r2SCAN meta-GGA run on Hf₂Zr₄Ni₃Ru₃ in I4/mmm (remark: doubtful: the cell and its end members may not have kept one structure) finished: energy of mixing from HfZr2Ru3 and HfZr2Ni3 in the P4/mmm structure = 46.27 meV/atom